When the 1s core orbital of oxygen in palmierite-type O$_{8}$Sr$_{3}$V$_{2}$ (reference: IrO2, in space group 136) is calculated with DFT-r2SCAN, the VBM-referenced binding energy (BE) is 527.74 eV, the core-electron binding energy shift (ΔCEBE) is -2.26 eV, the initial-state core-level shift is -3.71 eV and the core-level shift due to final-state effects is 1.45 eV.

We ran DFT-r2SCAN on FeNiPdPt (I-4m2) and found that its mean imaginary dielectric constant ε₂ due to interband transitions at wavelengths of 800 to 2500 nm is 34.

We ran DD-RSH-CAM with spin-orbit coupling on Bi2O3 (C2/c) and found that its calculated lowest direct band-to-band transition energy minus band gap in DD-RSH-CAM is 0.11 eV.

When a (100) surface slab of AlNiRhY$_{2}$ (thickness ≈ 8 Å, indices referred to the ordered cell) is calculated with DFT-r2SCAN, the calculated VBM–CBM gap is 0.00 eV.

When the (010) surface of CuPdBiSe3 (P212121) (11.9 Å film) is calculated with EV93, the calculated VBM–CBM gap is 0.33 eV.

We ran DFT-r2SCAN on Fe$_{2}$PdZr$_{8}$ (C2/m) and found that its average volume of zirconium atoms by Bader partitioning is 18.5 Å³, its average volume of iron atoms by Bader partitioning is 22.4 Å³ and its average volume of palladium atoms by Bader partitioning is 28.0 Å³.

When Ta5Nb4 (Fmmm) is calculated with DFT-r2SCAN, the elastic constant C$_{11}$ is 257 GPa, the elastic constant C$_{12}$ is 153 GPa, the elastic constant C$_{13}$ is 164 GPa, the elastic constant C$_{22}$ is 272 GPa, the elastic constant C$_{23}$ is 151 GPa and the elastic constant C$_{33}$ is 257 GPa.

We ran DFT-PBEsol on SrSn2Ge2 (P-3m1) and found that its lowest optical phonon frequency at Γ (imaginary shown as negative) is 71.53 1/cm, its phonon-limited in-plane resistivity ρ$_{ab}$ at 300 K is 21.99 μΩ·cm, its phonon-limited electrical resistivity ρ$_{c}$ at 300 K is 157.9 μΩ·cm, its e-ph coupling constant is 0.403 and its electronic mean free path at T = 300 K is 8.721 nm.